At the r2SCAN with HSE06 band edges level, an Al vacancy (V$_{Al}$) in kyanite (Al$_{2}$SiO$_{5}$) (2i site, fractional coordinates 0.04, 0.32, 0.3, growth regime where this defect forms most readily) (remark: further charges may be stable) shows a defect formation enthalpy with the Fermi energy at midgap of 1.81 eV.
According to HSE, intermetallic PtNi$_{4}$ in I4/mmm has a density of states within about 0.2 eV of the Fermi energy of 0.368 states/eV per atom, a spin polarisation near the Fermi level of -41.91 % and a highest spin moment of any atom of 1.102 μ_B.